Simulation summary

When Ni15O16 (R-3m, #166) is calculated with r2SCAN+U, the ΔHf is -1.17 eV per atom.
We ran HSE06 hybrid DFT on MnFe3Sb2(PO4)6 (P1, #1) and found that its theoretical smallest valence-to-conduction band separation at the same k-point is 3.46 eV and its theoretical E_gap with SO coupling is 3.42 eV.
When Cu2ZnSnSe2Te2 (C2, #5) (+2.25% uniaxial strain along [001]) is calculated with HSE06 hybrid DFT, the theoretical direct band gap is 0.541 eV.
We ran r2SCAN meta-GGA on ZrNbGeC (P-3m1, #164) and found that its electric field gradient (EFG) Vzz at zirconium nuclei is 1.77 ×10²¹ V/m², its ηQ(Zr) is 0.00, its Zr quadrupolar coupling constant CQ (absolute value) is 7.54 MHz, its highest zero-field quadrupole resonance frequency of the Zr nuclei is 2.26 MHz, its electric field gradient (EFG) Vzz at niobium nuclei is -1.93 ×10²¹ V/m² and its ηQ(Nb) is 0.00.